KTaS2 [P6_3/mmc] / DFT-r2SCAN / mass that the first step gives off as S 7.5 %